[r²SCAN with HSE06 band edges] Lu4Ba3O9 in R32, Zr_{Lu} defect, Wyckoff position 6c at (0, 0, 0.28) (remark: The perfect crystal gains by a distortion that a defect or a carrier set off in another calculation, so it is probably unstable at 0 K, and these numbers are for the undistorted form): (1+/0) defect level above the top of the valence band = 4.21 eV, (1+/0) defect level below the bottom of the conduction band = 0.49 eV
[r²SCAN with HSE06 band edges] In2CaP2 in P63/mmc, Si_{P} defect: (0/1−) defect level above the top of the valence band = 0.01 eV, (0/1−) defect level below the bottom of the conduction band = 1.11 eV
[r²SCAN with HSE06 band edges] Hf2N2Se in P63/mmc, Se_{N} defect: (1+/0) defect level above the top of the valence band = 1.46 eV, (1+/0) defect level below the bottom of the conduction band = 0.01 eV
[r²SCAN with HSE06 band edges] ordered Mg0.5Hg0.5O in R-3m, La_{Hg} defect (remark: further charges may be stable): (2+/1+) defect level above the top of the valence band = 0.23 eV, (2+/1+) defect level below the bottom of the conduction band = 2.98 eV
[HSE06] scheelite WSrO4, V_{O} defect (remark: further charges may be stable): (2+/1+) defect level above the top of the valence band = 2.48 eV, (2+/1+) defect level below the bottom of the conduction band = 3.57 eV, (1+/0) defect level above the top of the valence band = 3.41 eV, (1+/0) defect level below the bottom of the conduction band = 2.64 eV
[HSE06] γ-BiB3O6 in P21/c, N_{O} defect, Wyckoff 4e, x = 0.15, y = 0.63, z = 0.62: (2+/1+) defect level above the top of the valence band = 0.05 eV, (2+/1+) defect level below the bottom of the conduction band = 4.88 eV, (1+/0) defect level above the top of the valence band = 1.21 eV, (1+/0) defect level below the bottom of the conduction band = 3.73 eV, (0/1−) defect level above the top of the valence band = 1.95 eV, (0/1−) defect level below the bottom of the conduction band = 2.99 eV
[HSE06] ordered Al2CSe0.5S0.5 in I-4, N_{S} defect (remark: further charges may be stable): (0/1−) defect level above the top of the valence band = 0.35 eV, (0/1−) defect level below the bottom of the conduction band = 1.94 eV
[HSE06] ZnGaInO4 in P2/m, V_{In} defect, ordered alloy phase: (2−/3−) defect level above the top of the valence band = 1.45 eV, (2−/3−) defect level below the bottom of the conduction band = 1.53 eV
[HSE06] In2HgCu2S5 in Cm, Sn_{In} defect, on the 2a site, fractional coordinates 0.59, 0, 0.61: (1+/0) defect level above the top of the valence band = 0.74 eV, (1+/0) defect level below the bottom of the conduction band = 0.00 eV
[HSE06] Sr2BaO3 in Immm, Cl_{O} defect, on the 4j site with fractional coordinates 0.5, 0, 0.18: (1+/0) defect level above the top of the valence band = 3.92 eV, (1+/0) defect level below the bottom of the conduction band = 0.00 eV
[HSE06] Ti7LiCs3O16 in P1, F_{O} defect, on the 1a site, fractional coordinates 0.15, 0.44, 0.23 (remark: further charges may be stable): (1+/0) defect level above the top of the valence band = 3.78 eV, (1+/0) defect level below the bottom of the conduction band = 0.78 eV
[HSE06] ordered AgIn0.5Al0.5Se2 in I-4, V_{Ag} defect, Wyckoff position 2c at (0, 0.5, 0.25): (0/1−) defect level above the top of the valence band = 0.09 eV, (0/1−) defect level below the bottom of the conduction band = 1.52 eV
[HSE06] NASICON-type NaSn2P3O12 in R-3c, Sn_{Na} defect (remark: further charges may be stable): (3+/2+) defect level above the top of the valence band = 0.47 eV, (3+/2+) defect level below the bottom of the conduction band = 4.89 eV, (2+/1+) defect level above the top of the valence band = 0.53 eV, (2+/1+) defect level below the bottom of the conduction band = 4.83 eV
[r²SCAN+rVV10 with HSE06 band edges] ordered Sr0.5Ca0.5Te0.5Se0.5 in R3m, V_{Ca} defect: (1−/2−) defect level above the top of the valence band = 0.81 eV, (1−/2−) defect level below the bottom of the conduction band = 1.61 eV
[r²SCAN with HSE06 band edges] NbLa3O7 in Cmcm, V_{O} defect, Wyck. 16h, x/a = 0.12, y/b = 0.31, z/c = 0.53 (remark: further charges may be stable; The perfect crystal gains by a distortion that a defect or a carrier set off in another calculation, so it is probably unstable at 0 K, and these numbers are for the undistorted form): (2+/1+) defect level above the top of the valence band = 3.63 eV, (2+/1+) defect level below the bottom of the conduction band = 0.71 eV
[r²SCAN with HSE06 band edges] olivine-type Mg2SiS4, S_{Si} defect: (2+/0) defect level above the top of the valence band = 1.31 eV, (2+/0) defect level below the bottom of the conduction band = 2.71 eV, (0/1−) defect level above the top of the valence band = 2.29 eV, (0/1−) defect level below the bottom of the conduction band = 1.73 eV, (1−/2−) defect level above the top of the valence band = 2.54 eV, (1−/2−) defect level below the bottom of the conduction band = 1.49 eV
[HSE06] alpha-CaF2, (F_{i} + V_{Ca}) complex (remark: the host may rearrange around v_Ca–F_i(+1)): (1+/0) defect level above the top of the valence band = 0.86 eV, (1+/0) defect level below the bottom of the conduction band = 8.59 eV
[r2SCAN] α-quartz SiO2 in P3221, (O_{i} + O_{i}) complex: (1+/0) defect level above the top of the valence band = 0.35 eV, (0/1−) defect level above the top of the valence band = 3.39 eV, (1−/2−) defect level above the top of the valence band = 4.33 eV
[r2SCAN] HfZrO4 in Pc, La on Zr's site next to Ta on Hf's site, an ordered alloy (remark: some electrons of La_Zr–Ta_Hf(-4) may be the host's own): (1−/4−) defect level above the top of the valence band = 4.35 eV
[r²SCAN+rVV10 with HSE06 band edges] ordered CdSe0.25S0.75 in R3m, Se_{Cd} defect, on the 3a site, fractional coordinates 0, 0, 0.5 (remark: further charges may be stable): (1+/0) defect level above the top of the valence band = 0.37 eV, (1+/0) defect level below the bottom of the conduction band = 1.34 eV, (0/1−) defect level above the top of the valence band = 1.55 eV, (0/1−) defect level below the bottom of the conduction band = 0.16 eV
[DD-RSH-CAM] ordered MgSe0.2S0.8 in I4/mmm, H_{i} defect: (1+/1−) defect level above the top of the valence band = 3.11 eV, (1+/1−) defect level below the bottom of the conduction band = 1.00 eV
[r²SCAN+rVV10 with HSE06 band edges] monoclinic GeP, H_{i} defect: (1+/1−) defect level above the top of the valence band = 0.78 eV, (1+/1−) defect level below the bottom of the conduction band = 0.33 eV
[HSE06] Al4CaS7 in Pmn21, S_{i} defect: (2+/0) defect level above the top of the valence band = 1.34 eV, (2+/0) defect level below the bottom of the conduction band = 3.18 eV, (0/2−) defect level above the top of the valence band = 2.67 eV, (0/2−) defect level below the bottom of the conduction band = 1.85 eV
[HSE06] β-TiAl2O5, Mg_{Al} defect: (0/1−) defect level above the top of the valence band = 0.76 eV, (0/1−) defect level below the bottom of the conduction band = 3.99 eV